DFT results

Ba₃Nb₄O₁₂ (Im3̄m), temperature: 300 by Boltzmann equation in PBEsol (remark: without scattering by electrons; metallic, and in good metals electrons carry most of the heat; the lattice part leaves out scattering by electrons, so may be too high) -> mean lattice thermal conductivity at 300 K by the Boltzmann equation in PBEsol 9.30 W/(m K), lattice thermal conductivity in its worst direction at 300 K by the Boltzmann equation in PBEsol 9.30 W/(m K), ratio of the best direction's lattice thermal conductivity to the worst's at 300 K by the Boltzmann equation in PBEsol 1.00
Cu₂MgSiTe₄ (I4̄2m), temperature: 300 by Boltzmann equation in PBEsol -> mean lattice thermal conductivity at 300 K by the Boltzmann equation in PBEsol 4.89 W/(m K), lattice thermal conductivity in its worst direction at 300 K by the Boltzmann equation in PBEsol 4.11 W/(m K), ratio of the best direction's lattice thermal conductivity to the worst's at 300 K by the Boltzmann equation in PBEsol 1.28, mean width of the phonons, as a share of their frequency, at 300 K by the Boltzmann equation in PBEsol 1.44 %, share of the lattice thermal conductivity that is tunnelling between modes at 300 K by the Boltzmann equation in PBEsol 1.41 %